Formula & Space group & Functional & Result \\
\hline
La3Pt2AuIn3 & P-62m & PET-OMat-S (machine-learned potential) & cell volume V 224.1 Å³; number of formula units Z 1 \\
CsBi$_{4}$Te$_{6}$ & C2/m & DFT (r2SCAN) & cell volume 3370 Å³; number of formula units Z 8 \\
TlCd3O(OH)4F3 & P1 & r2SCAN+rVV10 & unit cell volume (16 atoms) 180.5 Å³; volume per atom 11.28 Å³ \\
KCu$_{4}$S$_{3}$ & P4/mmm & MACE-MPA-0 (machine-learned potential) & unit-cell volume 143.0 Å³; number of atoms in the cell 8; volume per atom 17.88 Å³ \\